First-principles data

## BaSr2AlO4F (space group I4/mcm), nitrogen substitutional on oxygen (N_{O})
r²SCAN with HSE06 band edges results
full width at half maximum of the emission band at room temperature for electron capture at charge 0: 0.64 eV